Computed values

At the r²SCAN with HSE06 band edges level, a missing Ca atom in Nb2CaO4 (space group Pbcm) (in the growth environment that most promotes this defect) (remark: further charges may be stable) shows a defect formation energy ΔHD,q (q = -2, EF = EV) of 1.60 eV. At the DFT-r2SCAN level, SrCu2(BO3)2 (space group I4/mcm) (remark: has imaginary modes) shows a frequency of the most unstable phonon mode of -25 cm^-1, a highest lattice vibrational frequency of 1430 cm^-1 and a frequency of the highest longitudinal optical (LO) mode at the Γ point of 1408 cm^-1. According to DFT-r2SCAN, ZrIn2CaO6 (space group R3) has a highest polar LO phonon frequency of 650 cm^-1. According to r²SCAN+D3(BJ), 1T-HfSe2 (space group P-3m1) (+0.8% uniaxial strain along [1-100]) has an E(ε) − E(0) of 0.593 meV/atom and a uniaxial stress σ (positive in tension) of 0.943 GPa.